Calculated properties

When interstitial H in LaAsO4 (I41/a) is calculated with r2SCAN with HSE06 band edges, the E(+1/−1) - E_VBM is 4.23 eV and the E_CBM - E(+1/−1) is 2.04 eV.
We ran HSE06 hybrid DFT on Ni(Ti) in monoclinic lead titanate (C2/c) (at (0, 0.7, 0.25) on a 4e lattice site) (remark: further charges may be stable) and found that its E(−1/−2) - E_VBM is 1.32 eV, its E_CBM - E(−1/−2) is 2.53 eV, its E(−2/−4) - E_VBM is 3.84 eV and its E_CBM - E(−2/−4) is 0.01 eV.
When V(Sc) in orthorhombic GaS5ScSr2 (Cmc2_1) is calculated with HSE06 hybrid DFT, the E(−1/−3) - E_VBM is 1.67 eV and the E_CBM - E(−1/−3) is 1.26 eV.
We ran r2SCAN+rVV10 with HSE06 band edges on N(Te) in tetragonal CdMgTe4Zn2 (I-42m) and found that its E(0/−1) - E_VBM is 0.07 eV and its E_CBM - E(0/−1) is 2.17 eV.